{"formula": "D019 Ti3In", "sg": "P63/mmc", "xc": "r2SCAN meta-GGA", "CIE L*": 77, "CIELAB a* (+ red, − green)": 1, "colour coordinate b*": 0.00, "C*_ab": 1}
{"formula": "zinc monoselenide", "case": "Se(Zn)", "xc": "HSE06 hybrid DFT", "zero-phonon energy for electron capture at a centre of charge +1 [eV]": 1.77, "reorganisation energy λ for electron capture by a centre of charge +1 [eV]": 0.50, "mean phonon energy of the q → q − 1 electron-capture transition with q = +1 [meV]": 23, "classical barrier for electron capture by multiphonon emission at a center of charge +1 [eV]": 0.82, "PL peak position for radiative electron capture by the +1 charge state [eV]": 1.27, "PL band width W(300 K) for electron capture by the +1 state [eV]": 0.39}
{"formula": "CaSnSe2", "sg": "R-3m", "xc": "HSE06 hybrid DFT", "calculated lowest direct bandgap [eV]": 1.482, "harmonic average of the effective mass of holes over crystal directions [m0]": 0.281}
{"formula": "PtNi₂CuAl₄", "sg": "P4mm", "case": "(110) surface plane, 10.3-Å-thick slab", "xc": "HSE03", "N(E) within ~0.2 eV of E_F [states/eV per atom]": 0.301}
{"formula": "AgCd₂AlO₄", "sg": "I4̄2m", "case": "positive charge carriers (holes)", "xc": "r2SCAN with spin–orbit coupling", "remark": "The undoped crystal's own electrons and holes change the coefficient by 10 μV/K or more up to 10¹⁸ per cm³ at 300 K, up to 10²⁰ at 600 K and up to 10²⁰ at 900 K, and the second set's often at heavier doping and lower temperature too. Those values, of which some even have their sign reversed, hang on the gap, and on giving electrons and holes the same relaxation time. r2SCAN usually makes a gap too narrow. HSE06 gives these bands a gap of 1.34 eV", "thermoelectric power at 900 K and a carrier density of 1e+18 cm⁻³ [μV/K]": -122, "thermoelectric power at 900 K and a carrier density of 1e+19 cm⁻³ [μV/K]": -113, "thermoelectric power at 900 K and a carrier density of 1e+20 cm⁻³ [μV/K]": 71, "thermoelectric power at 900 K and a carrier density of 1e+21 cm⁻³ [μV/K]": 219}
{"formula": "ZrNbAu₂Ge₄", "sg": "P4mm", "xc": "r2SCAN meta-GGA", "number of electrons in occupied 4s states per Ge atom": 1.4, "germanium 4s band centre (filled states only, Fermi level at zero) [eV]": -8.89, "number of electrons in occupied 4p states per Ge atom": 2.8, "germanium 4p band centre (filled states only, Fermi level at zero) [eV]": -3.61}
{"formula": "ZnIn2SnAs4", "sg": "I-42m", "xc": "r2SCAN meta-GGA", "formation energy [eV/atom]": -0.32}
{"formula": "MgAu₄Bi₅", "sg": "C2/m", "xc": "r2SCAN+rVV10", "electronic DOS at the Fermi energy [per eV per atom]": 0.31}
{"formula": "NiSnTaO₆", "sg": "P4₂nm", "xc": "HSE06 hybrid DFT", "calculated band gap [eV]": 1.70}
{"formula": "Ca3Rh5In", "sg": "P-3m1", "case": "spin-orbit: if heavy", "xc": "r2SCAN meta-GGA", "logarithmic moment ω_log of the Eliashberg spectral function at the r2SCAN level, after any spin-orbit correction [meV]": 13.3, "r2SCAN λ⟨ω²⟩ with spin-orbit correction where applied [meV²]": 75, "μ₀H_c(0 K) [mT]": 0}
{"formula": "trifluorophosphine sulfide", "sg": "Pmn2₁", "case": "pressurized to 6 GPa", "xc": "HSE06+BSE", "binding energy E_b of the lowest-energy direct exciton [eV]": 1.887, "first bright exciton energy E_X [eV]": 4.458, "refractive index n at 589 nm with electron-hole interaction": 1.739}
{"formula": "B₂AsP", "sg": "P4̄m2", "case": "Be(B), in the growth environment that most promotes this defect", "xc": "r2SCAN with HSE06 band edges", "defect formation energy of the 0 charge state for E_F at the valence band edge [eV]": 1.70, "defect formation energy of the -1 charge state for E_F at the valence band edge [eV]": 1.76}